Simulation summary

Re2NiOs [Ama2] / DFT-r2SCAN / bulk modulus 369 GPa
MnO2 [I4/m] / DFT-r2SCAN / max. AM spin splitting 0.37 eV / mean altermagnetic band splitting 0.064 eV